DFT results

[DFT (r2SCAN)] Ti2CoNi [P4/mmm]: colour CIELAB (L*) = 72, colour CIELAB (a*) = -1, colour CIELAB (b*) = -9, colour CIELAB (C*) = 9
[r2SCAN+U] Sr2CrMoO6 [P21/c]: field gradient Vzz (Sr) = -1.84 ×10²¹ V/m², field gradient's asymmetry (Sr) = 0.89, quadrupole coupling size (Sr) = 13.6 MHz, highest NQR line (Sr) = 2.11 MHz, field gradient Vzz (Cr) = 3.15 ×10²¹ V/m², field gradient's asymmetry (Cr) = 0.43
[r2SCAN+rVV10] triclinic C12H6O4·2H2O [P-1, #2]: energy above hull = 294 meV/atom, cohesive energy = 5.10 eV/atom, density = 1.54 g/cm³
[DFT (r2SCAN)] orthorhombic Ga1 In2 Ir2 [Immm, #71]: electrons per atom (filled shells, Ir 5d) = 8.1, band centre from the Fermi level (filled shells, Ir 5d) = -2.90 eV, electrons per atom (filled shells, In 5s) = 1.0, band centre from the Fermi level (filled shells, In 5s) = -6.15 eV, electrons per atom (filled shells, In 5p) = 2.0, band centre from the Fermi level (filled shells, In 5p) = -4.00 eV
[DFT (r2SCAN)] hexagonal As1 C2 Ge1 Hf4 [P-6m2, #187]: states at Fermi level with spin-orbit coupling = 0.30 per eV per atom
[DFT (PBEsol)] hexagonal Ge1 Pd1 Si1 [P-62m, #189]: lowest optical phonon at the zone centre (negative if imaginary) = -74.21 cm⁻¹
[DFT (r2SCAN)] Ni3Pt2 [P-1]: sizes of spin moments (with spin-orbit coupling, Ni) = 0.91 μB, sizes of spin moments (with spin-orbit coupling, Pt) = 0.31 μB, net spin moment (with spin-orbit coupling) = 3.12 μB per formula unit
[r2SCAN+rVV10] monoclinic Au1 Rb1 S3 [C2/c, #15]: electrons per atom (filled shells, Rb 4p) = 6.0, band centre from the valence band top (filled shells, Rb 4p) = -10.58 eV, electrons per atom (filled shells, Au 5d) = 9.6, band centre from the valence band top (filled shells, Au 5d) = -3.15 eV, electrons per atom (filled shells, S 3p) = 4.4, band centre from the valence band top (filled shells, S 3p) = -3.14 eV
[DFT (r2SCAN)] orthorhombic Au6 Sc1 Ti1 [Pmm2, #25] (remark: metallic, and in good metals electrons carry most of the heat): bulk over shear modulus = 3.20, longitudinal sound speed = 3.72 km/s, transverse sound speed = 1.75 km/s, mean sound speed = 1.97 km/s, Debye temperature = 226 K, minimum lattice thermal conductivity = 0.60 W/(m K)
[DFT (r2SCAN)] orthorhombic Ge8 Ni3 Y4 [Pmm2, #25]: colour CIELAB (L*) = 76, colour CIELAB (a*) = 0.00, colour CIELAB (b*) = 2, colour CIELAB (C*) = 2
[DFT (r2SCAN)] monoclinic Al2 Au8 Mg1 [C2/m, #12]: absorption of a small sphere in water (400 to 700 nm) = 19 μm²/μm³, absorption of a small sphere in water (700 to 1350 nm) = 2.7 μm²/μm³
[hybrid DFT (HSE06)] B-Ta2O5 [C2/c], As on Ta's site: transition level above valence band (+2/+1) = 0.56 eV, transition level below conduction band (+2/+1) = 4.14 eV, transition level above valence band (+1/0) = 0.86 eV, transition level below conduction band (+1/0) = 3.84 eV, transition level above valence band (0/-2) = 3.03 eV, transition level below conduction band (0/-2) = 1.68 eV
[DFT (r2SCAN)] monoclinic Mg1 Pb3 S1 Se1 Te2 [Pm, #6] (remark: without LO-TO splitting): top optical phonon = 277 cm-1
[r2SCAN+rVV10 shifted to the HSE06 gap] PbBi2Se2S2 [R-3m]: refractive index at long wavelengths = 3.79, electronic permittivity = 14.4, refractive index at 589 nm = 4.85, birefringence at long wavelengths = 0.145, birefringence at 589 nm = 0.807, onset of direct absorption at 1 per μm = 1.40 eV
[r2SCAN+rVV10] rhombohedral ordered Rb0.5Li0.5BeCl3 [R-3, #148]: electron mass (in the ab plane) = 0.49 m_e, electron mass (along c) = 0.45 m_e
[r2SCAN+U+rVV10] orthorhombic Br1 O1 V1 [Pmmn, #59]: energy of formation = -1.87 eV/atom